| formula | space group | case | method | proportion of states on the magnetic ions at the poorer edge of the DMFT band gap, defined as 0 if the gap is absent or set by a broad band [%] |
|---|---|---|---|---|
| orthorhombic Sr12Co4MnGa6IrAs6O18 | C222 | double counting: following, bands: r2scan, kelvin: 600 | r2SCAN+DMFT at 600 K | 0.00 |
| Mn2GaC MAX phase | - | double counting: fixed, kelvin: 600 | r2SCAN+DMFT at 600 K with a fixed double counting | 0.00 |
| cubic LaPd3S4 | Pm-3n | - | PBEsol+DMFT at 600 K with a fixed double counting | 0.00 |
| Li2RuO3 | C2/m | u: 5.0, double counting: following, bands: r2scan, kelvin: 600 | r2SCAN+DMFT at 600 K with U = 5 eV | 0.00 |
| orthorhombic Ca6Ti5VN12 | Pmm2 | double counting: following, bands: pbesol, kelvin: 600 | PBEsol+DMFT at 600 K | 0.00 |
| orthorhombic TiNb3Te2Se4 | C2221 | double counting: fixed, kelvin: 600 | PBEsol+DMFT at 600 K with a fixed double counting | 0.00 |
| VNiP8 | P-31c | double counting: fixed, bands: r2scan, kelvin: 600 | r2SCAN+DMFT at 600 K with a fixed double counting | 0.00 |
| tetragonal Mg7Mn4AlH24 | P-42m | j: 0.2, double counting: fixed, bands: r2scan, kelvin: 600 | r2SCAN+DMFT at 600 K with J = 0.2 eV and a fixed double counting | 0.00 |
| orthorhombic TcFe2B | Cmcm | double counting: fixed, bands: pbesol, kelvin: 600 | PBEsol+DMFT at 600 K with a fixed double counting | 0.00 |
| trigonal KNaTi2Te4 | P-3m1 | double counting: fixed, bands: r2scan, kelvin: 600 | r2SCAN+DMFT at 600 K with a fixed double counting | 0.00 |
| cubic HfTiMn4 | F-43m | double counting: fixed, bands: pbesol, kelvin: 600 | PBEsol+DMFT at 600 K with a fixed double counting | 0.00 |
| monoclinic FePdAs3Se | P21 | double counting: fixed, bands: r2scan, kelvin: 600 | r2SCAN+DMFT at 600 K with a fixed double counting | 0.00 |